Q: What does r2SCAN+rVV10 give for monoclinic Hg3Ga4I4 in C2/m?
A: The cell volume V (22 atoms) is 724.0 Å³ and the volume per atom is 32.91 Å³.

Q: What does r²SCAN give for monoclinic MnFe3Al in P2_1/c?
A: The conventional cell volume (Z = 4) is 251.8 Å³.

Task: estimate the LAK result for trigonal Sc2S in P-3m1.
Answer: volume of the unit cell (Z = 1) 64.58 Å³

Q: What does rVV10 give for C16H22O8 in P-1?
A: The cell volume (Z = 1) is 414.9 Å³ and the volume per atom is 9.020 Å³.

Q: What does SCAN+rVV10 give for CdNbPt2 in P4/mmm?
A: The volume of the conventional unit cell (4 atoms) is 64.64 Å³.

Task: estimate the SCAN+rVV10 result for tetragonal Sc2B3N5 in I-4m2.
Answer: conventional cell volume (Z = 2) 173.8 Å³

Q: What does r2SCAN+rVV10+SOC give for C3IN in P21/m (remark: doubtful: it relaxed to a cell whose proportions differ from the given one's by over 8%)?
A: The cell volume V is 206.0 Å³ and the number of formula units Z is 2.

Q: What does GGA-PBEsol give for rhombohedral GeAsH in R3m?
A: The conventional cell volume (hexagonal axes, Z = 3) is 206.0 Å³.